First-principles data

Q: What does AM05 give for LaIn3 (Pm-3m)?
A: The calculated Eg is 0.00 eV.
When LaIn3 (Pm-3m) is measured, the band gap is 0 eV (AuCu3 type, a metal, no gap).

Q: What does hybrid DFT (HSE06) give for SnF2 (P42/mnm)?
A: The calculated direct gap Eg^dir is 3.75 eV.

Task: estimate the DFT (r2SCAN) result for the (0001) surface of V2Au4Al2C (P-3m1).
Answer: specific surface energy 0.77 J m⁻²

Task: estimate the hybrid DFT (HSE06) result for NbO2F (Cc).
Answer: calculated direct gap Eg^dir 4.11 eV
In experiments on NbO2F (ReO3 type, Pm-3m), the optical gap is 3.1 eV (diffuse reflectance).